{"compound": "Ge2SeS", "space_group": "Pmc21, orthorhombic", "method": "rVV10", "unit-cell volume [Å³]": 189.0, "number of formula units Z": 2}
{"compound": "Sr2CaAg3", "space_group": "P4/mmm, tetragonal", "method": "DFT (PBEsol)", "unit-cell volume (Z = 1) [Å³]": 161.5, "volume per atom [Å³]": 26.92}